Task: estimate the HSE06 with spin–orbit coupling result for p-type carriers in tetragonal Ag2BeSnSe4 (space group I-4).
Answer: highest power factor normalised by the relaxation time at room temperature with a Seebeck coefficient of magnitude no less than 100 microvolts per K 10 ×10¹⁰ W/(m K² s)